Calculated properties

We ran DFT (PBEsol) on a (100)-oriented surface of monoclinic Al2GaMg2 [P2/m] (t_film = 13.0 Å) and found that its surface energy is 0.88 J/m².
When a (10-1)-oriented surface of monoclinic Cs2GeMgTe4 [C2/c] is calculated with r2SCAN+rVV10, the surface energy is 0.24 J/m².
We ran DFT (PBEsol) on a (100)-oriented surface of cubic PPdRh [F-43m] and found that its surface energy is 1.43 J/m².
We ran r2SCAN meta-GGA on the (100) surface of Ag2SeS [I-42d] and found that its surface energy is 0.12 J/m².